Computed values

MgZn2Te3 (Cc)
functional: r2SCAN+rVV10
conduction-band density of states effective mass: 0.15 m0
DOS effective mass md* for holes: 1.50 m0
minimum energy separation to the next conduction band for states near the CBM: 0.35 eV
effective electron mass mn* in the direction of lowest mass: 0.15 m0
largest principal value of the conduction-band effective mass tensor: 0.16 m0
abs(Ec↑ − Ec↓): 0.00 eV